Pd$_3$Y$_2$Sr (No. 123) by r²SCAN => bare conduction-electron plasma energy E$_p$ 5.27 eV, minimum unscreened ħω_p over polarizations 4.92 eV, lowest plasmon energy 10.77 eV, −Re(ε)/Im(ε) at a wavelength of 633 nm 0.67, opaque-surface solar absorptance α$_{sol}$ 41 %, visible light transmittance of a 10 nm film 44 %
Mg$_{13}$Ca (No. 226) by r²SCAN => bare conduction-electron plasma energy E$_p$ 3.02 eV, lowest plasmon energy 10.27 eV, −Re(ε)/Im(ε) at a wavelength of 633 nm 1.9, opaque-surface solar absorptance α$_{sol}$ 16 %, visible light transmittance of a 10 nm film 23 %, average interband ε₂ between 800 and 2500 nm 97
SnAg$_3$Sc$_4$ (No. 123) by r²SCAN => bare conduction-electron plasma energy E$_p$ 3.08 eV, minimum unscreened ħω_p over polarizations 3.01 eV, lowest plasmon energy 12.39 eV, −Re(ε)/Im(ε) at a wavelength of 633 nm 0.03, opaque-surface solar absorptance α$_{sol}$ 49 %, visible light transmittance of a 10 nm film 37 %
Ga$_2$PtSc$_8$ (No. 12) by r²SCAN => bare conduction-electron plasma energy E$_p$ 1.76 eV, minimum unscreened ħω_p over polarizations 1.60 eV, lowest plasmon energy 13.37 eV, −Re(ε)/Im(ε) at a wavelength of 633 nm 0.26, opaque-surface solar absorptance α$_{sol}$ 44 %, visible light transmittance of a 10 nm film 32 %
dhcp Pd (No. 194) by r²SCAN => bare conduction-electron plasma energy E$_p$ 6.07 eV, minimum unscreened ħω_p over polarizations 5.38 eV, lowest plasmon energy 7.89 eV, −Re(ε)/Im(ε) at a wavelength of 633 nm 0.71, opaque-surface solar absorptance α$_{sol}$ 26 %, visible light transmittance of a 10 nm film 21 % [experimental value: Pd (Fm-3m): plasma energy = 5.5 eV]
SnAu$_2$Ca$_2$ (No. 15) by r²SCAN => bare conduction-electron plasma energy E$_p$ 2.89 eV, minimum unscreened ħω_p over polarizations 2.22 eV, lowest plasmon energy 11.37 eV, −Re(ε)/Im(ε) at a wavelength of 633 nm 0.44, opaque-surface solar absorptance α$_{sol}$ 37 %, visible light transmittance of a 10 nm film 31 %
IrRhFeSc (No. 216) by r²SCAN => bare conduction-electron plasma energy E$_p$ 3.76 eV, lowest plasmon energy 13.04 eV, −Re(ε)/Im(ε) at a wavelength of 633 nm 0.03, opaque-surface solar absorptance α$_{sol}$ 41 %, visible light transmittance of a 10 nm film 20 %, average interband ε₂ between 800 and 2500 nm 40
LaSiP (No. 63) by r²SCAN => bare conduction-electron plasma energy E$_p$ 4.18 eV, minimum unscreened ħω_p over polarizations 0.74 eV, lowest plasmon energy 15.01 eV, opaque-surface solar absorptance α$_{sol}$ 52 %, spectral width of the hyperbolic regime 1.52 eV
MgPt5Bi (P4/mmm) by r²SCAN => bare conduction-electron plasma energy E$_p$ 4.47 eV, −Re(ε)/Im(ε) at a wavelength of 633 nm 0.29, opaque-surface solar absorptance α$_{sol}$ 33 %, visible light transmittance of a 10 nm film 15 %, spectral width of the hyperbolic regime 0.00 eV, average interband ε₂ between 800 and 2500 nm 53
Zn$_2$Ag$_5$La$_5$ (No. 12) by r²SCAN => bare conduction-electron plasma energy E$_p$ 2.55 eV, minimum unscreened ħω_p over polarizations 1.98 eV, lowest plasmon energy 11.18 eV, −Re(ε)/Im(ε) at a wavelength of 633 nm 0.89, opaque-surface solar absorptance α$_{sol}$ 35 %, visible light transmittance of a 10 nm film 39 %
Ga$_5$IrSc$_3$ (No. 189) by r²SCAN => bare conduction-electron plasma energy E$_p$ 3.20 eV, lowest plasmon energy 15.27 eV, opaque-surface solar absorptance α$_{sol}$ 48 %, visible light transmittance of a 10 nm film 19 %, spectral width of the hyperbolic regime 0.00 eV, average interband ε₂ between 800 and 2500 nm 28
Zn$_2$PtMn (No. 139) by r²SCAN => bare conduction-electron plasma energy E$_p$ 4.73 eV, lowest plasmon energy 13.48 eV, opaque-surface solar absorptance α$_{sol}$ 41 %, visible light transmittance of a 10 nm film 15 %, average interband ε₂ between 800 and 2500 nm 24
Au$_2$PdNi (No. 123) by r²SCAN => bare conduction-electron plasma energy E$_p$ 3.96 eV, minimum unscreened ħω_p over polarizations 3.28 eV, −Re(ε)/Im(ε) at a wavelength of 633 nm 0.61, opaque-surface solar absorptance α$_{sol}$ 32 %, visible light transmittance of a 10 nm film 27 %, spectral width of the hyperbolic regime 0.00 eV
Ag$_2$RhBa$_4$ (No. 12) by r²SCAN => bare conduction-electron plasma energy E$_p$ 2.20 eV, minimum unscreened ħω_p over polarizations 1.81 eV, lowest plasmon energy 4.73 eV, width Δ(ħω) of the transparency band above the plasmon 0.00 eV, −Re(ε)/Im(ε) at a wavelength of 633 nm 0.05, opaque-surface solar absorptance α$_{sol}$ 49 %
As$_4$Te$_3$ (No. 166) by r²SCAN+rVV10 => bare conduction-electron plasma energy E$_p$ 1.58 eV, minimum unscreened ħω_p over polarizations 0.95 eV, lowest plasmon energy 18.22 eV, −Re(ε)/Im(ε) at a wavelength of 633 nm 0.37, opaque-surface solar absorptance α$_{sol}$ 26 %, visible light transmittance of a 10 nm film 7 %
Rh$_2$La$_3$Ge$_7$ (No. 65) by r²SCAN => bare conduction-electron plasma energy E$_p$ 3.75 eV, minimum unscreened ħω_p over polarizations 2.44 eV, lowest plasmon energy 14.21 eV, opaque-surface solar absorptance α$_{sol}$ 42 %, visible light transmittance of a 10 nm film 22 %, spectral width of the hyperbolic regime 0.00 eV
Y$_5$Te$_6$ (No. 12) by r²SCAN+rVV10 => bare conduction-electron plasma energy E$_p$ 3.83 eV, minimum unscreened ħω_p over polarizations 3.50 eV, lowest plasmon energy 1.59 eV, width Δ(ħω) of the transparency band above the plasmon 0.34 eV, opaque-surface solar absorptance α$_{sol}$ 60 %, visible light transmittance of a 10 nm film 74 %
WNb$_4$Si$_3$ (No. 140) by r²SCAN => bare conduction-electron plasma energy E$_p$ 3.10 eV, minimum unscreened ħω_p over polarizations 2.89 eV, lowest plasmon energy 20.90 eV, −Re(ε)/Im(ε) at a wavelength of 633 nm 0.02, opaque-surface solar absorptance α$_{sol}$ 42 %, visible light transmittance of a 10 nm film 19 %
AgMg$_2$N (No. 63) by r²SCAN => bare conduction-electron plasma energy E$_p$ 4.35 eV, minimum unscreened ħω_p over polarizations 1.32 eV, lowest plasmon energy 11.62 eV, opaque-surface solar absorptance α$_{sol}$ 40 %, spectral width of the hyperbolic regime 1.24 eV
Gd$_2$CBr (No. 194) by r²SCAN => bare conduction-electron plasma energy E$_p$ 2.30 eV, minimum unscreened ħω_p over polarizations 1.20 eV, lowest plasmon energy 15.81 eV, opaque-surface solar absorptance α$_{sol}$ 67 %, visible light transmittance of a 10 nm film 65 %, spectral width of the hyperbolic regime 0.00 eV
TlRu$_2$Y$_3$ (No. 123) by r²SCAN => bare conduction-electron plasma energy E$_p$ 5.29 eV, lowest plasmon energy 11.31 eV, −Re(ε)/Im(ε) at a wavelength of 633 nm 0.11, opaque-surface solar absorptance α$_{sol}$ 42 %, visible light transmittance of a 10 nm film 32 %, spectral width of the hyperbolic regime 0.00 eV
Pt$_3$Co (No. 166) by r²SCAN => bare conduction-electron plasma energy E$_p$ 7.20 eV, minimum unscreened ħω_p over polarizations 4.67 eV, −Re(ε)/Im(ε) at a wavelength of 633 nm 0.82, opaque-surface solar absorptance α$_{sol}$ 25 %, visible light transmittance of a 10 nm film 20 %, spectral width of the hyperbolic regime 0.00 eV
LaSe$_2$ (No. 129) by r²SCAN+rVV10 => bare conduction-electron plasma energy E$_p$ 4.97 eV, minimum unscreened ħω_p over polarizations 0.17 eV, lowest plasmon energy 2.12 eV, width Δ(ħω) of the transparency band above the plasmon 0.00 eV, opaque-surface solar absorptance α$_{sol}$ 51 %, visible light transmittance of a 10 nm film 81 %
CaBa$_3$Sb$_2$O$_6$ (No. 164) by r²SCAN => bare conduction-electron plasma energy E$_p$ 2.15 eV, minimum unscreened ħω_p over polarizations 0.78 eV, lowest plasmon energy 1.24 eV, width Δ(ħω) of the transparency band above the plasmon 0.00 eV, opaque-surface solar absorptance α$_{sol}$ 72 %
ZnIrZr$_6$ (No. 148) by r²SCAN => bare conduction-electron plasma energy E$_p$ 3.28 eV, lowest plasmon energy 15.93 eV, −Re(ε)/Im(ε) at a wavelength of 633 nm 0.24, opaque-surface solar absorptance α$_{sol}$ 36 %, visible light transmittance of a 10 nm film 19 %, spectral width of the hyperbolic regime 0.00 eV
HfCuAl (P-62m) by r²SCAN => bare conduction-electron plasma energy E$_p$ 2.17 eV, minimum unscreened ħω_p over polarizations 2.09 eV, lowest plasmon energy 15.90 eV, opaque-surface solar absorptance α$_{sol}$ 42 %, visible light transmittance of a 10 nm film 19 %, spectral width of the hyperbolic regime 0.00 eV
Sn$_4$Zn$_3$MgBa$_2$ (No. 115) by r²SCAN => bare conduction-electron plasma energy E$_p$ 4.30 eV, minimum unscreened ħω_p over polarizations 1.22 eV, lowest plasmon energy 11.34 eV, opaque-surface solar absorptance α$_{sol}$ 45 %, visible light transmittance of a 10 nm film 19 %, spectral width of the hyperbolic regime 0.26 eV
TiTaCAs (P-3m1) by r²SCAN => bare conduction-electron plasma energy E$_p$ 2.78 eV, lowest plasmon energy 21.48 eV, opaque-surface solar absorptance α$_{sol}$ 45 %, visible light transmittance of a 10 nm film 26 %, spectral width of the hyperbolic regime 0.00 eV, average interband ε₂ between 800 and 2500 nm 42
Ga$_4$InAg$_4$ (No. 137) by r²SCAN => bare conduction-electron plasma energy E$_p$ 5.79 eV, minimum unscreened ħω_p over polarizations 4.81 eV, lowest plasmon energy 11.08 eV, −Re(ε)/Im(ε) at a wavelength of 633 nm 0.79, opaque-surface solar absorptance α$_{sol}$ 24 %, visible light transmittance of a 10 nm film 16 %
La4Bi4O3S8F (I-42m) by r²SCAN+rVV10 => bare conduction-electron plasma energy E$_p$ 2.91 eV, minimum unscreened ħω_p over polarizations 0.15 eV, lowest plasmon energy 1.30 eV, width Δ(ħω) of the transparency band above the plasmon 0.26 eV, opaque-surface solar absorptance α$_{sol}$ 61 %, visible light transmittance of a 10 nm film 43 %
Ga$_5$CuPd$_6$ (No. 10) by r²SCAN => bare conduction-electron plasma energy E$_p$ 7.06 eV, minimum unscreened ħω_p over polarizations 6.90 eV, lowest plasmon energy 13.41 eV, −Re(ε)/Im(ε) at a wavelength of 633 nm 1.1, opaque-surface solar absorptance α$_{sol}$ 29 %, visible light transmittance of a 10 nm film 51 %
Cu$_6$Sr$_2$P$_3$ (No. 189) by r²SCAN => bare conduction-electron plasma energy E$_p$ 2.69 eV, minimum unscreened ħω_p over polarizations 1.00 eV, lowest plasmon energy 14.18 eV, interband absorption onset energy 0.39 eV, opaque-surface solar absorptance α$_{sol}$ 56 %, visible light transmittance of a 10 nm film 37 %